DFT results

r2SCAN with HSE06 band edges predicts that interstitial H in defect chalcopyrite ZnGa2S4 (I-4) has a transition level above valence band (+1/-1) of 2.55 eV and a transition level below conduction band (+1/-1) of 0.99 eV.

HSE06 gives a Sb interstitial in Al₈SbAs₇ (F-43m, no. 216) a transition level above valence band (+3/+1) of 0.11 eV and a transition level below conduction band (+3/+1) of 1.58 eV.

r2SCAN with HSE06 band edges gives Ge on B's site in AgBO2 (Cc) (remark: further charges may be stable) a transition level above valence band (0/-1) of 1.15 eV and a transition level below conduction band (0/-1) of 1.63 eV.

r2SCAN with HSE06 band edges predicts that Cu at an interstitial site in coesite (SiO₂) (remark: further charges may be stable) has a transition level above valence band (+2/+1) of 1.42 eV and a transition level below conduction band (+2/+1) of 6.29 eV.

HSE06 gives Mo substituting for Nb in Nb₂O₅ (P1, no. 1) (site 1a at 0.71 0.47 0.0) (remark: further charges may be stable) a transition level above valence band (+1/0) of 2.73 eV and a transition level below conduction band (+1/0) of 0.32 eV.

HSE06 predicts that Fe substituting for Li in LiPrO₂ (P2₁/c, no. 14) (remark: 4f levels left out) has a transition level above valence band (+2/+1) of 1.87 eV, a transition level below conduction band (+2/+1) of 3.09 eV, a transition level above valence band (+1/0) of 3.50 eV, a transition level below conduction band (+1/0) of 1.46 eV, a transition level above valence band (0/-1) of 4.47 eV and a transition level below conduction band (0/-1) of 0.49 eV.

r2SCAN with HSE06 band edges gives F substituting for O in cubic SnO₂ (Pa-3, no. 205) a transition level above valence band (+1/0) of 2.56 eV and a transition level below conduction band (+1/0) of 0.01 eV.

HSE06 gives N on S's site in AuAsOS (P21) (site 2a at 0.22 0.2 0.81) (remark: further charges may be stable) a transition level above valence band (0/-1) of 1.20 eV and a transition level below conduction band (0/-1) of 1.67 eV.

r2SCAN with HSE06 band edges gives a Br-on-O antisite in TbBi₂O₄Br (P4/mmm, no. 123) (remark: 4f levels left out) a transition level above valence band (+1/0) of 2.27 eV and a transition level below conduction band (+1/0) of 0.01 eV.

r2SCAN with HSE06 band edges predicts that Be substituting for B in YBO₂Se (Cmc2₁, no. 36) has a transition level above valence band (0/-1) of 0.12 eV and a transition level below conduction band (0/-1) of 3.16 eV.

HSE06 predicts that Zr substituting for Y in BaY₂Si₂O₇F₂ (P-1, no. 2) (site 2i at 0.17 0.2 0.62) has a transition level above valence band (+1/0) of 5.07 eV, a transition level below conduction band (+1/0) of 1.86 eV, a transition level above valence band (0/-1) of 6.21 eV and a transition level below conduction band (0/-1) of 0.72 eV.

HSE06 predicts that Sc substituting for Hf next to F substituting for O in monoclinic HfO₂ has a transition level above valence band (+1/0) of 0.22 eV, a transition level below conduction band (+1/0) of 5.47 eV, a transition level above valence band (0/-1) of 5.67 eV and a transition level below conduction band (0/-1) of 0.02 eV.

HSE06 gives Ge substituting for Sb in Ti₂Ni₂GaSb (I-42d, no. 122) a transition level above valence band (0/-1) of 0.04 eV and a transition level below conduction band (0/-1) of 0.67 eV.

HSE06 gives N substituting for O in clinobarylite (BaBe₂Si₂O₇) (site 2a at 0 0.78 0.41) a transition level above valence band (+3/+2) of 0.21 eV, a transition level below conduction band (+3/+2) of 7.43 eV, a transition level above valence band (0/-1) of 2.64 eV and a transition level below conduction band (0/-1) of 5.00 eV.

HSE06 predicts that N substituting for O in matlockite-type NdOCl (remark: 4f levels left out) has a transition level above valence band (+3/+2) of 0.87 eV, a transition level below conduction band (+3/+2) of 5.20 eV, a transition level above valence band (+2/0) of 2.06 eV, a transition level below conduction band (+2/0) of 4.01 eV, a transition level above valence band (0/-1) of 2.11 eV and a transition level below conduction band (0/-1) of 3.95 eV.

HSE06 gives F substituting for O in Sr₃WO₆ (R-3, no. 148) (site 18f at 0.03 0.18 0.41) (remark: further charges may be stable) a transition level above valence band (+1/0) of 4.02 eV and a transition level below conduction band (+1/0) of 0.71 eV.

r2SCAN with HSE06 band edges predicts that F substituting for O in LiCuCO₃ (P2₁/c, no. 14) (site 4e at 0.15 0.24 0.45) has a transition level above valence band (0/-1) of 1.39 eV and a transition level below conduction band (0/-1) of 2.17 eV.

HSE06 gives La on Hg's site in Cu2HgSiTe3Se (Cm) a transition level above valence band (+1/0) of 0.70 eV and a transition level below conduction band (+1/0) of 0.00 eV.

HSE06 predicts that Nd substituting for Cd in Cd₄SeS₃ (R3m, no. 160) (site 3a at 0 0 0.5) (remark: 4f levels left out) has a transition level above valence band (+1/0) of 1.69 eV and a transition level below conduction band (+1/0) of 0.02 eV.

HSE06 gives Mg substituting for Na in NaI₃O₈ (P-4, no. 81) (site 1c at 0.5 0.5 0) a transition level above valence band (+1/-1) of 2.73 eV and a transition level below conduction band (+1/-1) of 1.92 eV.

r2SCAN with HSE06 band edges predicts that Co substituting for Cd in CdSiP₂ chalcopyrite has a transition level above valence band (0/-1) of 1.33 eV and a transition level below conduction band (0/-1) of 0.68 eV.

HSE06 predicts that a Cu interstitial in tetragonal Cu₂S has a transition level above valence band (+1/0) of 1.72 eV and a transition level below conduction band (+1/0) of 0.02 eV.

r2SCAN with HSE06 band edges predicts that a P-on-Ga antisite in CuPt-ordered Ga₂AsP (R3m, no. 160) (site 3a at 0 0 0) has a transition level above valence band (+2/+1) of 0.85 eV, a transition level below conduction band (+2/+1) of 1.00 eV, a transition level above valence band (+1/0) of 1.02 eV, a transition level below conduction band (+1/0) of 0.84 eV, a transition level above valence band (0/-1) of 1.70 eV and a transition level below conduction band (0/-1) of 0.16 eV.

r2SCAN with HSE06 band edges gives a Dy-site vacancy in double perovskite Ba₂DySbO₆ (remark: further charges may be stable; 4f levels left out) a transition level above valence band (+1/-2) of 1.21 eV, a transition level below conduction band (+1/-2) of 4.43 eV, a transition level above valence band (-2/-3) of 1.27 eV and a transition level below conduction band (-2/-3) of 4.36 eV.

HSE06 predicts that O substituting for As in Ba₃Al₃As₅ (R-3c, no. 167) (site 18e at 0.63 0 0.25) has a transition level above valence band (+1/-1) of 1.56 eV and a transition level below conduction band (+1/-1) of 0.39 eV.

HSE06 predicts that vanadium substituting for Ca in Sr₃CaO₄ (Cmmm, no. 65) has a transition level above valence band (+3/+2) of 1.25 eV, a transition level below conduction band (+3/+2) of 3.57 eV, a transition level above valence band (+2/+1) of 2.25 eV, a transition level below conduction band (+2/+1) of 2.56 eV, a transition level above valence band (+1/0) of 2.91 eV and a transition level below conduction band (+1/0) of 1.90 eV.

r2SCAN with HSE06 band edges predicts that a S-site vacancy in Sr₂SiS₄ (P2₁/m, no. 11) (site 4f at 0.01 0.5 0.74) (remark: further charges may be stable; By its imaginary polar vibration the perfect crystal would distort at 0 K, and these numbers are for the undistorted form) has a transition level above valence band (+2/0) of 1.81 eV and a transition level below conduction band (+2/0) of 2.16 eV.

r2SCAN with HSE06 band edges predicts that a S interstitial in Mg₄HgS₅ (R3m, no. 160) has a transition level above valence band (+2/0) of 0.34 eV and a transition level below conduction band (+2/0) of 1.94 eV.

r2SCAN+rVV10 with HSE06 band edges gives a Cd-site vacancy in Cd₃BeTe₄ (I-42m, no. 121) (site 2a at 0 0 0) a transition level above valence band (-1/-2) of 0.66 eV and a transition level below conduction band (-1/-2) of 1.41 eV.

r2SCAN+rVV10 with HSE06 band edges predicts that Co on Mg's site in MgAl2Se4 (R-3m) has a transition level above valence band (+1/0) of 0.64 eV, a transition level below conduction band (+1/0) of 1.44 eV, a transition level above valence band (0/-1) of 1.95 eV and a transition level below conduction band (0/-1) of 0.13 eV.

HSE06 gives F substituting for Te in ScSb₃Te₆ (R-3m, no. 166) (site 9e at 0.5 0 0) a transition level above valence band (+1/-1) of 0.70 eV and a transition level below conduction band (+1/-1) of 0.32 eV.

DD-RSH-CAM predicts that O vacancy in BaTa2V2O11 (R-3m) (site 9d at 0.5 0 0.5) (remark: further charges may be stable; By its imaginary polar vibration the perfect crystal would distort at 0 K, and these numbers are for the undistorted form) has a transition level above valence band (+2/+1) of 3.69 eV.